Computed values

PBEsol+DMFT at 600 K, paramagnetic predicts that Na2CaMn3Si6O18 [P1] has a largest equal-time local moment ⟨m_z²⟩^(1/2) from dynamical mean-field theory (DMFT) of 4.85 Bohr magnetons, a largest persistent on-site moment along one axis in the paramagnetic DMFT solution of 4.84 Bohr magnetons and a PM-phase electronic gap within DMFT of 2.3 eV.
PBEsol+DMFT at 600 K, paramagnetic gives Mg₂RuO₄ [P4₁22] a largest equal-time local moment ⟨m_z²⟩^(1/2) from dynamical mean-field theory (DMFT) of 2.03 Bohr magnetons, a largest persistent on-site moment along one axis in the paramagnetic DMFT solution of 1.59 Bohr magnetons and a PM-phase electronic gap within DMFT of 0.0 eV.